Mn3Sb2 (space group No. 166) was studied in r2SCAN, where its electronic density of states at the Fermi level N(EF) equals 0.49 per eV per atom.
Within r2SCAN, NbZr2Mg (space group No. 12) is found to have an electronic density of states at the Fermi level N(EF) of 0.88 per eV per atom.
RhLaGeO (space group No. 129) was studied in r2SCAN, where its electronic density of states at the Fermi level N(EF) equals 0.26 per eV per atom.
Within r2SCAN, ZnAmSbO (space group No. 129) is found to have an electronic density of states at the Fermi level N(EF) of 0.60 per eV per atom.
Within r2SCAN, ScCu2In (space group P63/mmc) is found to have an electronic density of states at the Fermi level N(EF) of 0.35 per eV per atom.
Within r2SCAN, Er2CoAl3 (space group P63/mmc) is found to have an electronic density of states at the Fermi level N(EF) of 0.47 per eV per atom.
In6Mg6Ba (space group No. 71) was studied in r2SCAN, where its electronic density of states at the Fermi level N(EF) equals 0.31 per eV per atom.
Pt8Ni2Mn (space group No. 12) was studied in r2SCAN, where its electronic density of states at the Fermi level N(EF) equals 0.80 per eV per atom.
Pt4ScSr2Si3 (space group No. 115) was studied in r2SCAN, where its electronic density of states at the Fermi level N(EF) equals 0.40 per eV per atom.
AuPd12Mn3 (space group No. 123) was studied in r2SCAN, where its electronic density of states at the Fermi level N(EF) equals 0.87 per eV per atom.
Ir12Mg2Si7 (space group No. 174) was studied in r2SCAN, where its electronic density of states at the Fermi level N(EF) equals 0.25 per eV per atom.
Within r2SCAN, Al6ZnPdBa2 (space group No. 166) is found to have an electronic density of states at the Fermi level N(EF) of 0.29 per eV per atom.